## Cu3N (space group Pm-3m), Cu vacancy, in equilibrium with the phases into which the crystal would decompose
r2SCAN with HSE06 band edges results
midgap formation energy: 0.88 eV

## o'-P₂O₅ (space group Pnma), point defect V_O, 8d (0.13, 0.0, 0.29), at the defect's most favourable chemical potentials
r2SCAN+rVV10 with HSE06 band edges results
midgap formation energy: 1.67 eV

## cubic double perovskite Ba₂ScTaO₆, point defect V_Ta, under the most favorable growth conditions for the defect
r2SCAN with HSE06 band edges results
midgap formation energy: 3.17 eV

## normal spinel Mg₂TiO₄, point defect Cl_O, under the most favorable growth conditions for the defect
r2SCAN with HSE06 band edges results
remark: further charges may be stable
midgap formation energy: 0.99 eV